DFT results

r2SCAN+rVV10 predicts that SnSb2Te4(0001) grown on cubic germanium telluride (111) has a work of separation W_sep of 0.494 J m⁻², a minimum distance across the interface d_min of 3.14 Å and an interfacial dipole energy of -0.135 eV.